DFT results

| crystal | space group | method | remark | result |
|---|---|---|---|---|
| SnCa2O4 | I4/mmm, No. 139 | PBEsol+U | - | unit cell volume 192.0 Å³; number of formula units Z 2 |
| Y6RhZn5 | Cmmm | DFT-r2SCAN | - | cell volume V (Z = 2) 529.8 Å³ |
| In2Ba2P2O | I4/mmm, No. 139 | r²SCAN-L | - | volume of the unit cell (Z = 2) 356.6 Å³ |
| CrNb4N5 | R-3m, No. 166 | MACE-MPA-0 (machine-learned potential) | - | unit-cell volume (hexagonal axes) 313.6 Å³; number of formula units Z 3 |
| GaAl5As2Sb4 | C2, No. 5 | DFT (LDA) | doubtful | unit cell volume (Z = 2) 629.1 Å³ |
| InAuBaO4 | C2/c, No. 15 | DFT-r2SCAN | - | volume of the conventional unit cell (56 atoms) 901.0 Å³; volume per atom 16.09 Å³ |
| GaAg2CaGe | I4mm, No. 107 | DFT-r2SCAN | - | unit cell volume (10 atoms) 204.0 Å³; volume per atom 20.40 Å³ |
| ScLu2Li3Te6 | P-31m, No. 162 | MACE-MPA-0 (machine-learned potential) | - | volume of the conventional unit cell 325.0 Å³; number of atoms in the cell 12 |
| ReRbO3Cl | P2_1/m, No. 11 | MACE-MPA-0 (machine-learned potential) | doubtful: it relaxed to a cell whose proportions differ from the given one's by over 8% | cell volume V (Z = 2) 279.4 Å³ |
| T′-phase CuLa2O4 | - | WC | - | unit-cell volume (14 atoms) 197.2 Å³ |
| CoScH6 | F-43m, No. 216 | DFT-PBEsol | - | unit cell volume 234.2 Å³; number of atoms in the cell 32; volume per atom 7.320 Å³ |
| Mg5Al3 | Amm2 | DFT-PBE | - | unit cell volume 322.2 Å³; number of atoms in the cell 16 |
| RuNiLaBaO6 | R3, No. 146 | DFT-r2SCAN | - | cell volume (hexagonal axes) 375.0 Å³; number of formula units Z 3 |
| ScLuO2 | R-3m, No. 166 | DFT-r2SCAN | - | volume of the conventional unit cell (hexagonal axes) 190.3 Å³; number of formula units Z 3; volume per atom 15.86 Å³ |
| Ti2NiSi6 | Immm | DFT-PBE | - | unit cell volume (Z = 2) 277.7 Å³; volume per atom 15.43 Å³ |
| YSr3O | Pm-3m, No. 221 | DFT-PBEsol | - | unit cell volume 151.9 Å³; number of formula units Z 1 |
| Co2PdSi3 | P4mm, No. 99 | SevenNet-l3i5 (machine-learned potential) | doubtful: it relaxed to a cell whose proportions differ from the given one's by over 8% | cell volume V 144.7 Å³; number of atoms in the cell 12 |
| Cu4Al3GaTe8 | C2 | SevenNet-0 (machine-learned potential) | - | conventional cell volume 895.9 Å³; number of formula units Z 2; volume per atom 28.00 Å³ |
| NiCoRu2Y8 | P422, No. 89 | MACE-MPA-0 (machine-learned potential) | - | unit-cell volume (12 atoms) 288.1 Å³ |
| WSbBi | I4/mmm, No. 139 | rev-vdW-DF2 | - | unit cell volume 306.5 Å³; number of formula units Z 4 |
| Ga4SeS3 | Cm, No. 8 | PBE+D3(BJ) | - | cell volume V 360.4 Å³; number of formula units Z 2 |
| pyroxene ZnCaGe2O6 | - | HSEsol | - | cell volume (Z = 4) 467.6 Å³ |
| RbCa2AsSe | I-4m2 | r²SCAN+D3(BJ) | - | volume of the unit cell 400.5 Å³; number of formula units Z 2; volume per atom 40.05 Å³ |
| SnAlK | Pnma, No. 62 | DFT-r2SCAN | - | unit cell volume (12 atoms) 332.5 Å³ |
| VInCuO5 | P2_1/c, No. 14 | r²SCAN+U | - | volume of the unit cell 795.5 Å³; number of atoms in the cell 64 |
| Na2BaP2 | I4/mmm | vdW-DF-C09 | - | unit cell volume (Z = 2) 244.7 Å³; volume per atom 24.47 Å³ |
| Al14GaZn | Amm2, No. 38 | DFT-r2SCAN | - | unit cell volume 509.8 Å³; number of atoms in the cell 32 |
| Zn3RuFe2 | P4/mmm, No. 123 | DFT-PBEsol | - | unit-cell volume 74.91 Å³; number of formula units Z 1 |
| Co2Li2O5 | P-1, No. 2 | r²SCAN+U | - | volume of the unit cell (Z = 2) 158.0 Å³ |
| CoNiGa2 | Pm | TM | - | volume of the unit cell 48.57 Å³; number of formula units Z 1 |
| 6H-SiC | - | WC | - | volume of the conventional unit cell (Z = 6) 126.1 Å³; volume per atom 10.51 Å³ |
| NbIr | P4/mmm | DFT-PBEsol | - | volume of the unit cell 31.07 Å³; number of formula units Z 1; volume per atom 15.53 Å³ |